As2 Hg1 K2 Na2 (R-3m, rhombohedral) was studied in PBEsol, where its volume of the conventional unit cell (hexagonal axes) equals 689.8 Å³ and its number of formula units Z equals 3.

Within r2SCAN, Hf2 P1 (P-62m, hexagonal) is found to have a volume of the conventional unit cell of 159.3 Å³ and a number of atoms in the cell of 9.

C4 Ca3 Co1 (C2/m, monoclinic) was studied in r2SCAN, where its volume of the conventional unit cell equals 244.4 Å³, its number of atoms in the cell equals 16 and its volume per atom equals 15.27 Å³.

W3RuIr2 (P4/mmm) was studied in PBEsol, where its volume of the conventional unit cell (Z = 1) equals 87.99 Å³.